First-principles data

amorphous Hf33.33O66.67 (at.%), V_O defect, average over sites by HSE06 hybrid DFT (remark: this method failed its lab check; a learned potential made the glass) => trap level Et − Ev (2+/-) 4.54 eV, trap depth Ec − Et (2+/-) 1.08 eV
Y3Rh in #62, (021)-oriented surface by r2SCAN meta-GGA => E_vac − EF 3.14 eV